Crystal & Symmetry & System & Functional & Result \\
\hline
rhombohedral Y₂Ir₃Zn & R-3m, No. 166 & - & GGA-PBEsol & in-plane ρλ product 14.88 10⁻¹⁶ Ω m²; (ρλ)_c 12.95 10⁻¹⁶ Ω m²; ν_VRH 0.335; polycrystalline longitudinal elastic wave velocity vl 4.511 km/s; transverse wave speed cT in a polycrystalline solid 2.249 km/s; ΘD (elastic) 290.1 K \\
tetragonal BaPdRhGe₂ & I-4m2, No. 119 & - & GGA-PBEsol & in-plane ρλ product 14.79 10⁻¹⁶ Ω m²; (ρλ)_c 17.58 10⁻¹⁶ Ω m²; ν_VRH 0.332; polycrystalline longitudinal elastic wave velocity vl 3.419 km/s; transverse wave speed cT in a polycrystalline solid 1.715 km/s; ΘD (elastic) 207.7 K \\
tetragonal SrMg₂Lu & P4/mmm, No. 123 & - & GGA-PBEsol & in-plane ρλ product 10.93 10⁻¹⁶ Ω m²; (ρλ)_c 19.27 10⁻¹⁶ Ω m²; ν_VRH 0.294 \\
IrNi & R-3m & - & DFT-LDA & in-plane ρλ product 4.324 10⁻¹⁶ Ω m²; (ρλ)_c 3.854 10⁻¹⁶ Ω m² \\
tetragonal YRu₂In₂C & P4/mmm, No. 123 & - & GGA-PBEsol & in-plane ρλ product 17.56 10⁻¹⁶ Ω m²; (ρλ)_c 11.33 10⁻¹⁶ Ω m²; ν_VRH 0.270; polycrystalline longitudinal elastic wave velocity vl 5.507 km/s; transverse wave speed cT in a polycrystalline solid 3.091 km/s; ΘD (elastic) 396.5 K \\
tetragonal Mo₂AlRh & I4/mmm, No. 139 & - & r²SCAN & in-plane ρλ product 7.736 10⁻¹⁶ Ω m²; (ρλ)_c 10.26 10⁻¹⁶ Ω m² \\
tetragonal Sc₄AgZn & P4/mmm, No. 123 & - & GGA-PBEsol & in-plane ρλ product 12.89 10⁻¹⁶ Ω m²; (ρλ)_c 17.04 10⁻¹⁶ Ω m²; ν_VRH 0.298; polycrystalline longitudinal elastic wave velocity vl 4.922 km/s; transverse wave speed cT in a polycrystalline solid 2.641 km/s; ΘD (elastic) 320.3 K \\
tetragonal NiLi₃ & P4/mmm, No. 123 & fixed NiAu₃ cell & r²SCAN & in-plane ρλ product 9.646 10⁻¹⁶ Ω m²; (ρλ)_c 13.76 10⁻¹⁶ Ω m² \\